Computed values

| Formula | Space group | Theory | Volume of the conventional unit cell (14 atoms) [Å³] |
|---|---|---|---|
| tetragonal Y2Sc2Ge2N | I4/mmm, #139 | PET-OMAD-S (machine-learned potential) | 271.7 |